First-principles data

Task: estimate the PBEsol result for MgZrZn in #129.
Answer: cell volume (Z = 2) 114.5 Å³ and volume per atom 19.08 Å³

Task: estimate the LDA result for Sn2GeSi2 in #166.
Answer: volume of the unit cell (hexagonal axes) 767.6 Å³ and number of formula units Z 6

Task: estimate the optB88-vdW result for ZnHgS2 in #122.
Answer: volume of the conventional unit cell 375.8 Å³ and number of formula units Z 4

Task: estimate the r2SCAN result for Mg3As2 in #224.
Answer: unit-cell volume 234.1 Å³, number of formula units Z 2 and volume per atom 23.41 Å³

Q: What does LDA give for Ho3Er3Ta4B20 in P6/mmm?
A: The unit-cell volume (Z = 1) is 301.5 Å³.

Q: What does LDA give for BaCu2GeS4 in #23?
A: The volume of the unit cell is 338.3 Å³ and the number of atoms in the cell is 16.

Q: What does PET-OMAD-S (machine-learned potential) give for In2SbAs in #115?
A: The unit cell volume is 125.4 Å³, the number of formula units Z is 1 and the volume per atom is 31.35 Å³.

Task: estimate the HSE12s result for Y3PdHg2 in P-3m1.
Answer: cell volume V (6 atoms) 146.0 Å³

Q: What does r2SCAN give for FeRu3Al12 in Amm2?
A: The unit cell volume is 535.1 Å³ and the number of atoms in the cell is 32.

Task: estimate the r2SCAN+U result for Li3FeF5 in #80.
Answer: unit cell volume (Z = 16) 1431 Å³

Task: estimate the LDA result for pyrite-type ZnSe2 in #205.
Answer: volume of the conventional unit cell (12 atoms) 235.2 Å³

Q: What does r2SCAN give for Co2IrAl4 in #123?
A: The cell volume is 93.66 Å³ and the number of formula units Z is 1.

Q: What does r2SCAN+rVV10 give for C6H14ClGdN10O7 in P-1?
A: The unit cell volume (Z = 2) is 763.6 Å³ and the volume per atom is 9.790 Å³.

Q: What does r2SCAN give for CuGaS2 in #25?
A: The cell volume (4 atoms) is 74.24 Å³.

Task: estimate the PBEsol result for PuSi in #62.
Answer: volume of the unit cell (8 atoms) 167.4 Å³

Task: estimate the r2SCAN result for LaRu2AlGe in #107.
Answer: conventional cell volume (10 atoms) 188.9 Å³ and volume per atom 18.89 Å³